First-principles data

Within r2SCAN+U, TaNiO₄ (P2/c) (temp. 300 K) is found to have a cubic force at classical thermal amplitudes (% of harmonic) of 15, a percentage of the inverse lifetime of heat-carrying phonons due to four-phonon collisions of 3 and a percentage of κ_lat carried by phonon coherences of 4.
Within r2SCAN, Zr2MoIr (P4/mmm) is found to have a per-atom electron population of the occupied Zr(4d) states of 3.0, an occupied Zr 4d band centre relative to EF of -2.30 eV, a per-atom electron population of the occupied Mo(4d) states of 5.4, an occupied Mo 4d band centre relative to EF of -1.49 eV, a per-atom electron population of the occupied Ir(5d) states of 7.9 and an occupied Ir 5d band centre relative to EF of -3.23 eV.
La4Ti5Te3O24 (P1) was studied in r2SCAN, where its ΔE_hull equals 7 meV atom⁻¹, its atomisation energy per atom equals 6.01 eV per atom, its ρ equals 5.39 g cm⁻³ and its energy of formation including the spin-orbit interaction equals -2.834 eV per atom.
Within r2SCAN, CuRh₅Ti₄ (P4/mmm) is found to have a ρλ along the worst axis of 52.7 ×10⁻¹⁶ Ω m².
Holes in BeCdSi2As4 (I-4) was studied in r2SCAN + spin-orbit coupling, where its S (600 K, doping 1e+18 cm⁻³) equals 578 uV/K, its S (600 K, doping 1e+19 cm⁻³) equals 385 uV/K, its S (600 K, doping 1e+20 cm⁻³) equals 218 uV/K and its S (600 K, doping 1e+21 cm⁻³) equals 104 uV/K.
Li2PrNdTe4 (P2/m) was studied in r2SCAN, where its ρ equals 5.36 g cm⁻³ and its energy relative to the most stable decomposition products equals 32 meV atom⁻¹.
Within r2SCAN shifted to the HSE06 gap, CaLu2O4 (Fd-3m) is found to have a n(0) of 1.86, an optical permittivity ε_opt of 3.45, a n at 589 nm of 1.89, a reciprocal dispersive power of 44, a direct absorption edge (α = 1 μm⁻¹) of 5.54 eV and a theoretical absorption threshold measured from the band-gap energy of 0.10 eV.
SnAu₄Ag₂ (Cmmm) was studied in r2SCAN, where its density of states at the Fermi energy equals 0.37 per eV per atom.
Within r2SCAN, L12 GaFe₃ (Pm-3m) (+3% [001]/[110] shear strain) (remark: without LO-TO splitting) is found to have a highest Γ-point phonon frequency of 311 1/cm.
Within r2SCAN+rVV10, C₁₀H₆CuN₄NiS₄ (P4₂/mmc) is found to have an EFG Vzz (S) of 16.9 ×10²¹ V/m², a S-site field-gradient asymmetry parameter of 0.24, a S quadrupolar coupling constant CQ (absolute value) of 28.4 MHz and a highest pure quadrupole resonance frequency of sulfur of 14.3 MHz.
Within r2SCAN, Hf3PtAl3Ge2 (P-62m) is found to have an abs. cross section per particle volume (small sphere in water, 400–700 nm) of 11 μm²/μm³ and an abs. cross section per particle volume (small sphere in water, 700–1350 nm) of 4.7 μm²/μm³.
CsNa2MoF6 (P21/c) was studied in r2SCAN+U, where its b-axis hole effective mass equals 20 m0 and its mh* (2° from a) equals 46 m0.